When Co$_4$Pd$_4$Ni [I4/mmm, No. 139] is calculated with PBEsol, the conventional cell volume (18 atoms) is 224.5 Å³.

When CdNbAu$_2$ [P4/mmm, No. 123] is calculated with vdW-DF-C09, the conventional cell volume (Z = 1) is 71.08 Å³ and the volume per atom is 17.77 Å³.

When Rb$_2$TiNF$_3$ [Imm2, No. 44] is calculated with r2SCAN, the conventional cell volume (14 atoms) is 241.9 Å³.

We ran r2SCAN on K$_2$BeTiO$_4$ [P2$_1$, No. 4] and found that its conventional cell volume is 223.4 Å³, its number of formula units Z is 2 and its volume per atom is 13.96 Å³.

When Ba$_2$CdSe$_2$F$_2$ [P$\bar{4}$m2, No. 115] is calculated with SevenNet-0+D3(BJ) (machine-learned potential), the conventional cell volume (7 atoms) is 175.5 Å³.

We ran PET-OMat-S (machine-learned potential) on aluminum arsenide and found that its conventional cell volume (Z = 4) is 188.4 Å³ and its volume per atom is 23.55 Å³.

When dicopper tin trisulfide [Cmc2$_1$, No. 36] is calculated with PBEsol, the conventional cell volume is 469.5 Å³ and the number of atoms in the cell is 24.

When ScB$_4$N$_5$ [I$\bar{4}$, No. 82] is calculated with HSE06, the conventional cell volume (Z = 2) is 142.1 Å³.